Simulation summary

* tetragonal Hf<sub>5</sub>TaAg<sub>2</sub> (P-4m2): PET-OMAD-S (machine-learned potential) cell volume (Z = 1) 156.3 Å³